When Nb3CSe3 [P21/m] is calculated with r²SCAN, the energy above hull (E_hull) is 34 meV per atom, the crystal binding energy relative to isolated atoms is 5.83 eV/atom, the DOS at E_F is 0.34 per eV per atom, the γ_bare is 5.60 mJ/(mol K²) and the ρ is 6.94 g/cc.
When TiNb2Zn6 [P6/mmm] is calculated with r²SCAN, the energy above hull (E_hull) is 115 meV per atom, the crystal binding energy relative to isolated atoms is 3.07 eV/atom, the DOS at E_F is 0.42 per eV per atom, the γ_bare is 9.00 mJ/(mol K²) and the ρ is 7.63 g/cc.
When Sr₂TiPt₄Sn₃ [P4̄m2] is calculated with r²SCAN, the energy above hull (E_hull) is 81 meV per atom, the crystal binding energy relative to isolated atoms is 4.92 eV/atom, the DOS at E_F is 0.46 per eV per atom, the γ_bare is 10.8 mJ/(mol K²), the ρ is 10 g/cc and the SOC-corrected formation energy is -0.822 eV/atom.
We ran r²SCAN on CoNi2Pt9 [P4/mmm] and found that its energy above hull (E_hull) is 10 meV per atom, its crystal binding energy relative to isolated atoms is 5.53 eV/atom, its DOS at E_F is 1.21 per eV per atom, its γ_bare is 34.2 mJ/(mol K²), its ρ is 18.62 g/cc and its SOC-corrected formation energy is -0.091 eV/atom.
When TiRuGe [P6̄2m] is calculated with r²SCAN, the energy above hull (E_hull) is 55 meV per atom, the crystal binding energy relative to isolated atoms is 5.63 eV/atom, the DOS at E_F is 0.60 per eV per atom, the γ_bare is 4.23 mJ/(mol K²) and the ρ is 8.22 g/cc.
When Zr5Ge2 [C2/c] is calculated with r²SCAN, the energy above hull (E_hull) is 107 meV per atom, the crystal binding energy relative to isolated atoms is 5.76 eV/atom, the DOS at E_F is 0.74 per eV per atom, the γ_bare is 12.18 mJ/(mol K²) and the ρ is 6.76 g/cc.
We ran r²SCAN on Mg₃Ru [Pmmn] and found that its energy above hull (E_hull) is 86 meV per atom, its crystal binding energy relative to isolated atoms is 2.86 eV/atom, its DOS at E_F is 0.35 per eV per atom, its γ_bare is 3.28 mJ/(mol K²) and its ρ is 4.20 g/cc.
When Au₈InSb₄ [P1̄] is calculated with r²SCAN, the energy above hull (E_hull) is 59 meV per atom, the crystal binding energy relative to isolated atoms is 3.09 eV/atom, the DOS at E_F is 0.36 per eV per atom, the γ_bare is 11.2 mJ/(mol K²), the ρ is 12.44 g/cc and the SOC-corrected formation energy is -0.011 eV/atom.
We ran r²SCAN on Ca₆Rh₂Ag [Immm] and found that its energy above hull (E_hull) is 24 meV per atom, its crystal binding energy relative to isolated atoms is 3.22 eV/atom, its DOS at E_F is 0.50 per eV per atom, its γ_bare is 10.71 mJ/(mol K²) and its ρ is 3.67 g/cc.
When Mg4Pt2GeSi [P-6m2] is calculated with r²SCAN, the energy above hull (E_hull) is 42 meV per atom, the crystal binding energy relative to isolated atoms is 3.97 eV/atom, the DOS at E_F is 0.20 per eV per atom, the γ_bare is 3.68 mJ/(mol K²), the ρ is 7.09 g/cc and the SOC-corrected formation energy is -0.623 eV/atom.
When LaNiPdAs₂ [P4/nmm] is calculated with r²SCAN, the energy above hull (E_hull) is 0.0 meV per atom, the crystal binding energy relative to isolated atoms is 4.69 eV/atom, the DOS at E_F is 0.36 per eV per atom, the γ_bare is 4.20 mJ/(mol K²) and the ρ is 8.27 g/cc.
We ran r²SCAN+rVV10 on La₃CSe₂ [Fddd] and found that its energy above hull (E_hull) is 5 meV per atom, its crystal binding energy relative to isolated atoms is 5.92 eV/atom, its DOS at E_F is 0.32 per eV per atom, its γ_bare is 4.50 mJ/(mol K²) and its ρ is 6.31 g/cc.
We ran r²SCAN on VNiPt [Pmmn] and found that its energy above hull (E_hull) is 63 meV per atom, its crystal binding energy relative to isolated atoms is 5.42 eV/atom, its DOS at E_F is 0.69 per eV per atom, its γ_bare is 4.89 mJ/(mol K²), its ρ is 13.07 g/cc and its SOC-corrected formation energy is -0.410 eV/atom.
We ran r²SCAN on CaSn2 [R-3m] and found that its energy above hull (E_hull) is 0.0 meV per atom, its crystal binding energy relative to isolated atoms is 3.42 eV/atom, its DOS at E_F is 0.17 per eV per atom, its γ_bare is 1.20 mJ/(mol K²), its ρ is 4.88 g/cc and its SOC-corrected formation energy is -0.549 eV/atom.
We ran r²SCAN on HfCrAl₆ [P4/mmm] and found that its energy above hull (E_hull) is 41 meV per atom, its crystal binding energy relative to isolated atoms is 4.20 eV/atom, its DOS at E_F is 0.26 per eV per atom, its γ_bare is 4.88 mJ/(mol K²), its ρ is 5.13 g/cc and its SOC-corrected formation energy is -0.279 eV/atom.
We ran r²SCAN on LaCo₂Al₃ [Cmcm] and found that its energy above hull (E_hull) is 56 meV per atom, its crystal binding energy relative to isolated atoms is 4.48 eV/atom, its DOS at E_F is 0.35 per eV per atom, its γ_bare is 4.92 mJ/(mol K²) and its ρ is 5.50 g/cc.
When CoPd₄Ag [P4/mmm] is calculated with r²SCAN, the energy above hull (E_hull) is 13 meV per atom, the crystal binding energy relative to isolated atoms is 4.03 eV/atom, the DOS at E_F is 0.76 per eV per atom, the γ_bare is 10.68 mJ/(mol K²) and the ρ is 11.13 g/cc.
We ran r²SCAN on La₂Ni₄AsP₃ [P4̄m2] and found that its energy above hull (E_hull) is 63 meV per atom, its crystal binding energy relative to isolated atoms is 4.96 eV/atom, its DOS at E_F is 0.38 per eV per atom, its γ_bare is 9.0 mJ/(mol K²) and its ρ is 7.15 g/cc.
When Ti₄MnGa₃ [Pmm2] is calculated with r²SCAN, the energy above hull (E_hull) is 84 meV per atom, the crystal binding energy relative to isolated atoms is 4.18 eV/atom, the DOS at E_F is 0.66 per eV per atom, the γ_bare is 12.48 mJ/(mol K²) and the ρ is 5.96 g/cc.
When Ba4AuI2Cl [P2/m] is calculated with r²SCAN+rVV10, the energy above hull (E_hull) is 50 meV per atom, the crystal binding energy relative to isolated atoms is 3.65 eV/atom, the DOS at E_F is 0.73 per eV per atom, the γ_bare is 13.76 mJ/(mol K²), the ρ is 5.51 g/cc and the SOC-corrected formation energy is -1.535 eV/atom.
When EuYNi₂Ge₄ [Amm2] is calculated with r²SCAN, the energy above hull (E_hull) is 0.0 meV per atom, the crystal binding energy relative to isolated atoms is 4.59 eV/atom, the DOS at E_F is 0.53 per eV per atom, the γ_bare is 9.92 mJ/(mol K²) and the ρ is 7.42 g/cc.
When Sc₄Zn₃Si [R3̄m] is calculated with r²SCAN, the energy above hull (E_hull) is 59 meV per atom, the crystal binding energy relative to isolated atoms is 3.63 eV/atom, the DOS at E_F is 0.65 per eV per atom, the γ_bare is 12.24 mJ/(mol K²) and the ρ is 4.63 g/cc.
When NbGa₂ [I4₁/amd] is calculated with r²SCAN, the energy above hull (E_hull) is 39 meV per atom, the crystal binding energy relative to isolated atoms is 4.38 eV/atom, the DOS at E_F is 0.34 per eV per atom, the γ_bare is 2.37 mJ/(mol K²) and the ρ is 7.99 g/cc.
When Mg₁₄ZnSb [Amm2] is calculated with r²SCAN, the energy above hull (E_hull) is 75 meV per atom, the crystal binding energy relative to isolated atoms is 1.77 eV/atom, the DOS at E_F is 0.36 per eV per atom, the γ_bare is 13.4 mJ/(mol K²), the ρ is 2.48 g/cc and the SOC-corrected formation energy is -0.021 eV/atom.
We ran r²SCAN on Cr₂Ru₂N [R3̄m] and found that its energy above hull (E_hull) is 170 meV per atom, its crystal binding energy relative to isolated atoms is 5.05 eV/atom, its DOS at E_F is 0.59 per eV per atom, its γ_bare is 6.95 mJ/(mol K²) and its ρ is 9.45 g/cc.
We ran r²SCAN on Pd6SnTe2 [I4mm] and found that its energy above hull (E_hull) is 16 meV per atom, its crystal binding energy relative to isolated atoms is 4.03 eV/atom, its DOS at E_F is 0.40 per eV per atom, its γ_bare is 8.55 mJ/(mol K²), its ρ is 9.84 g/cc and its SOC-corrected formation energy is -0.417 eV/atom. Experimentally, Pd6SnTe2 (kojonenite, I4/mmm) has a density of 10.07 g/cm³ (calculated from X-ray cell).
When Sr₃Zn₅ [C2/m] is calculated with r²SCAN, the energy above hull (E_hull) is 90 meV per atom, the crystal binding energy relative to isolated atoms is 1.74 eV/atom, the DOS at E_F is 0.63 per eV per atom, the γ_bare is 11.76 mJ/(mol K²) and the ρ is 4.61 g/cc.
When HfNb2N [P4/nmm] is calculated with r²SCAN, the energy above hull (E_hull) is 62 meV per atom, the crystal binding energy relative to isolated atoms is 6.90 eV/atom, the DOS at E_F is 0.56 per eV per atom, the γ_bare is 5.24 mJ/(mol K²), the ρ is 10.41 g/cc and the SOC-corrected formation energy is -0.895 eV/atom.
We ran r²SCAN on K₂Mg₅In₃ [I4/mmm] and found that its energy above hull (E_hull) is 8 meV per atom, its crystal binding energy relative to isolated atoms is 1.89 eV/atom, its DOS at E_F is 0.31 per eV per atom, its γ_bare is 7.4 mJ/(mol K²) and its ρ is 3.12 g/cc.
When Mn2SnS4 [P2/m] is calculated with r²SCAN, the energy above hull (E_hull) is 106 meV per atom, the crystal binding energy relative to isolated atoms is 3.82 eV/atom, the DOS at E_F is 0.20 per eV per atom, the γ_bare is 3.29 mJ/(mol K²), the ρ is 4.14 g/cc and the SOC-corrected formation energy is -0.742 eV/atom. When Mn2SnS4 (tetragonal) is measured, the density is 4.15 g/cm³ (calculated from X-ray cell).
We ran r²SCAN on Sc4Pt3Al16 [P4/mmm] and found that its energy above hull (E_hull) is 68 meV per atom, its crystal binding energy relative to isolated atoms is 4.60 eV/atom, its DOS at E_F is 0.20 per eV per atom, its γ_bare is 10.8 mJ/(mol K²), its ρ is 4.99 g/cc and its SOC-corrected formation energy is -0.661 eV/atom.
We ran r²SCAN on MgIr₂Zn₃Si₂ [P3m1] and found that its energy above hull (E_hull) is 0.0 meV per atom, its crystal binding energy relative to isolated atoms is 4.23 eV/atom, its DOS at E_F is 0.16 per eV per atom, its γ_bare is 3.04 mJ/(mol K²), its ρ is 9.11 g/cc and its SOC-corrected formation energy is -0.500 eV/atom.